Calculated properties

| compound | symmetry | theory | result |
|---|---|---|---|
| hexagonal MoVTe4 | P-6m2 | rVV10 | unit cell volume (6 atoms) 159.6 Å³; volume per atom 26.61 Å³ |
| Ta3W2Ru | P4/mmm | vdW-DF-C09 | unit cell volume (Z = 1) 97.63 Å³ |
| rhombohedral TiMo6 | R-3m | GAM | volume of the unit cell (hexagonal axes) 330.0 Å³; number of atoms in the cell 21 |
| TlAgF4 | I4/mcm | r2SCAN meta-GGA | unit-cell volume (Z = 4) 340.6 Å³ |
| tetragonal Zr2CuSb3 | P-4m2 | GGA-PBEsol | cell volume 128.4 Å³; number of atoms in the cell 6; volume per atom 21.40 Å³ |
| orthorhombic HfGa | Pnma | r2SCAN meta-GGA | unit-cell volume 147.6 Å³; number of formula units Z 4 |
| tetragonal Mg2Sc2Ta | I4/mmm | OFR2 | cell volume V 214.5 Å³; number of atoms in the cell 10; volume per atom 21.45 Å³ |
| BaSnO3 | R-3 | MACE-MPA-0 (machine-learned potential) | unit-cell volume (hexagonal axes) 507.0 Å³; number of formula units Z 6; volume per atom 16.90 Å³ |
| hexagonal Mn5Pt | P-62m | r2SCAN meta-GGA | volume of the unit cell (6 atoms) 67.22 Å³ |
| epsilon-Ti2N | P42/mnm | PET-OMAD-S (machine-learned potential) | volume of the unit cell (Z = 2) 72.12 Å³ |
| orthorhombic NaDyCrO4 | Cmme | PBE+U | cell volume V (Z = 4) 343.6 Å³; volume per atom 12.27 Å³ |
| CoWF6 | R-3 | HSE06 hybrid DFT | cell volume (hexagonal axes) 341.5 Å³; number of atoms in the cell 24; volume per atom 14.23 Å³ |